tetragonal barium cadmium germanide BaCd2Ge2 in No. 139 by r²SCAN + SOC (remark: The undoped crystal's own electrons and holes change the coefficient by 10 μV/K or more up to 10²¹ per cm³ at 300 K, up to 10²¹ at 600 K and up to 10²¹ at 900 K, and the second set's often at heavier doping and lower temperature too. Those values, of which some even have their sign reversed, hang on the overlap, and on giving electrons and holes the same relaxation time. r2SCAN can close a real gap) => electrical conductivity per relaxation time σ/τ of the undoped material at 300 K 200 ×10¹⁸ per Ω m s, electrical conductivity per relaxation time σ/τ of the undoped material at 600 K 210 ×10¹⁸ per Ω m s, electrical conductivity per relaxation time σ/τ of the undoped material at 900 K 220 ×10¹⁸ per Ω m s